1. M-type lutetium tantalate (#15), substitutional N on the O site (NO), site (0.25, 0.47, 0.22), multiplicity 8, Wyckoff letter f: r2SCAN with HSE06 band edges unpaired electrons (charge +3) 0.00, unpaired electrons (charge +2) 1, unpaired electrons (charge +1) 0.00, unpaired electrons (charge 0) 1, unpaired electrons (charge -1) 0.00
2. MgO (magnesium oxide), Zn interstitial (Zn_i): r2SCAN with HSE06 band edges (remark: further charges may be stable) unpaired electrons (charge +2) 0.00, unpaired electrons (charge +1) 1, unpaired electrons (charge 0) 0.00
3. O12 Y4 Zr3 (#2), Y on the Zr site (YZr), 2i position, fractional coordinates 0.15, 0.6, 0.33: r2SCAN with HSE06 band edges unpaired electrons (charge +1) 0.00, unpaired electrons (charge 0) 1, unpaired electrons (charge -1) 0.00
4. Sb1 Sc1 Se3 (#11), substitutional Te on the Sb site (TeSb): r2SCAN+rVV10 with HSE06 band edges unpaired electrons (charge +1) 0.00, unpaired electrons (charge 0) 1, unpaired electrons (charge -1) 0.00
5. AlN (aluminum nitride), substitutional W on the Al site (WAl): r2SCAN with HSE06 band edges unpaired electrons (charge +3) 0.00, unpaired electrons (charge +2) 1, unpaired electrons (charge +1) 2, unpaired electrons (charge 0) 1, unpaired electrons (charge -1) 0.00, unpaired electrons (charge -2) 1
6. O8 P2 Sr1 Zr1 (#2), native Sr interstitial (Sr_i): r2SCAN with HSE06 band edges (remark: further charges may be stable) unpaired electrons (charge +2) 0.00, unpaired electrons (charge +1) 1
7. paralaurionite (lead hydroxychloride), substitutional N on the O site (NO): r2SCAN+rVV10 with HSE06 band edges unpaired electrons (charge +2) 1, unpaired electrons (charge +1) 0.00, unpaired electrons (charge 0) 1, unpaired electrons (charge -1) 0.00
8. PdSeO4 (C2/c), C on O's site, site 8f at 0.02 0.23 0.08: r2SCAN with HSE06 band edges unpaired electrons (charge +2) 0.00, unpaired electrons (charge +1) 1, unpaired electrons (charge 0) 0.00
9. YAg2GaS4 (P1), Mg on Y's site, site 1a at 0.38 0.59 0.97: r2SCAN with HSE06 band edges unpaired electrons (charge +1) 0.00, unpaired electrons (charge 0) 1, unpaired electrons (charge -1) 0.00
10. Ba2 S1 Se1 (#166), Se vacancy defect (VSe): r2SCAN+rVV10 with HSE06 band edges (remark: further charges may be stable) unpaired electrons (charge +2) 0.00, unpaired electrons (charge +1) 1, unpaired electrons (charge 0) 0.00
11. MoO3 (P63/m), F on O's site, site 6h at 0.01 0.28 0.25: r2SCAN with HSE06 band edges (remark: further charges may be stable) unpaired electrons (charge +1) 0.00, unpaired electrons (charge 0) 1
12. ZnSe (zinc selenide), Zn vacancy defect (VZn): r2SCAN with HSE06 band edges unpaired electrons (charge -1) 1, unpaired electrons (charge -2) 0.00
13. triclinic samarium borate, O vacancy defect (VO), 2i position, fractional coordinates 0.03, 0.03, 0.77: r2SCAN with HSE06 band edges (remark: further charges may be stable) unpaired electrons (charge +2) 0.00, unpaired electrons (charge 0) 0.00, unpaired electrons (charge -1) 1, unpaired electrons (charge -2) 0.00
14. Mo1 S4 W1 (#164), S on the Mo site (SMo): r2SCAN+rVV10 with HSE06 band edges (remark: further charges may be stable) unpaired electrons (charge 0) 0.00, unpaired electrons (charge -1) 1, unpaired electrons (charge -2) 0.00
15. lanthanum hafnate pyrochlore, O vacancy defect (VO), site (0.42, 0.12, 0.12), multiplicity 48, Wyckoff letter f: r2SCAN with HSE06 band edges (remark: further charges may be stable) unpaired electrons (charge +2) 0.00, unpaired electrons (charge +1) 1, unpaired electrons (charge 0) 0.00
16. O8 Sr6 Ti1 (#225), native O interstitial (O_i): r2SCAN with HSE06 band edges unpaired electrons (charge +1) 1, unpaired electrons (charge 0) 0.00, unpaired electrons (charge -1) 1, unpaired electrons (charge -2) 0.00
17. Ca1 O12 S3 Zr1 (#161), Ca vacancy defect (VCa): r2SCAN with HSE06 band edges unpaired electrons (charge +2) 0.00, unpaired electrons (charge -1) 1, unpaired electrons (charge -2) 0.00
18. SrZnO2 (strontium zinc oxide) (#62), O vacancy defect (VO), Wyckoff site 4c, atomic coordinates 0.05, 0.25, 0.74: r2SCAN with HSE06 band edges (remark: further charges may be stable) unpaired electrons (charge +2) 0.00, unpaired electrons (charge +1) 1, unpaired electrons (charge 0) 0.00
19. Hg1 Mg1 O2 (#166), substitutional Li on the Hg site (LiHg): r2SCAN with HSE06 band edges (remark: further charges may be stable) unpaired electrons (charge 0) 1, unpaired electrons (charge -1) 0.00
20. Bi1 O6 Sb1 Sn1 (#163), substitutional Al on the Sn site (AlSn): r2SCAN with HSE06 band edges (remark: further charges may be stable) unpaired electrons (charge 0) 1, unpaired electrons (charge -1) 0.00
21. Cu2 In2 S3 Se1 (#5), substitutional N on the S site (NS), on the 2b lattice site at 0, 0.21, 0.5: r2SCAN with HSE06 band edges unpaired electrons (charge 0) 1, unpaired electrons (charge -1) 0.00
22. Al3 Ga1 N4 (#8), N on the Al site (NAl), Wyckoff position 2a (0.5, 0, 0.5): r2SCAN with HSE06 band edges (remark: further charges may be stable) unpaired electrons (charge +2) 0.00, unpaired electrons (charge +1) 1, unpaired electrons (charge 0) 0.00, unpaired electrons (charge -1) 1, unpaired electrons (charge -2) 0.00, unpaired electrons (charge -3) 1
23. Li3 S4 Ti1 Tl1 (#215), native S interstitial (S_i): r2SCAN+rVV10 with HSE06 band edges unpaired electrons (charge +2) 0.00, unpaired electrons (charge +1) 1, unpaired electrons (charge 0) 0.00, unpaired electrons (charge -2) 0.00
24. F8 Sr1 Y2 (#12), F vacancy defect (VF), 8j, frac. coords. 0.19 0.14 0.57: r2SCAN with HSE06 band edges (remark: further charges may be stable) unpaired electrons (charge +1) 0.00, unpaired electrons (charge 0) 1, unpaired electrons (charge -1) 0.00
25. HfO2 (hafnium oxide) (#29), substitutional Nb on the Hf site (NbHf): r2SCAN with HSE06 band edges unpaired electrons (charge +1) 0.00, unpaired electrons (charge 0) 1, unpaired electrons (charge -1) 2, unpaired electrons (charge -3) 0.00
26. Ga2 Mg2 S4 Se1 (#164), substitutional N on the Se site (NSe): r2SCAN+rVV10 with HSE06 band edges (remark: further charges may be stable) unpaired electrons (charge 0) 1, unpaired electrons (charge -1) 0.00
27. Ni2 O7 Sc2 (#227), Sc vacancy defect (VSc): r2SCAN with HSE06 band edges unpaired electrons (charge +3) 6, unpaired electrons (charge +2) 5, unpaired electrons (charge +1) 4, unpaired electrons (charge 0) 3, unpaired electrons (charge -1) 2, unpaired electrons (charge -2) 1
28. AgInW2O8 (silver indium tungstate) (#13), In on the W site (InW): r2SCAN with HSE06 band edges (remark: further charges may be stable) unpaired electrons (charge -1) 2, unpaired electrons (charge -2) 1, unpaired electrons (charge -3) 0.00
29. Al4 C2 S1 Se1 (#82), substitutional Mg on the Al site (MgAl): r2SCAN with HSE06 band edges unpaired electrons (charge 0) 1, unpaired electrons (charge -1) 0.00
30. 3R-molybdenum disulfide, substitutional Co on the Mo site (CoMo): r2SCAN+rVV10 with HSE06 band edges unpaired electrons (charge +1) 0.00, unpaired electrons (charge 0) 3, unpaired electrons (charge -1) 4, unpaired electrons (charge -2) 5
31. cristobalite-like boron phosphate, substitutional N on the O site (NO): r2SCAN with HSE06 band edges unpaired electrons (charge +1) 2, unpaired electrons (charge 0) 1, unpaired electrons (charge -1) 0.00
32. Sr4Se3S (P4/mmm), N on S's site: r2SCAN+rVV10 with HSE06 band edges unpaired electrons (charge +2) 1, unpaired electrons (charge +1) 0.00, unpaired electrons (charge 0) 1, unpaired electrons (charge -1) 0.00